We ran r²SCAN+rVV10 on tetragonal GaInAg2Te4 in I-4 and found that its volume per atom is 32 Å^3/atom.
When HfSiF8 in P-1 is calculated with r²SCAN+rVV10, the volume per atom is 14 Å^3/atom.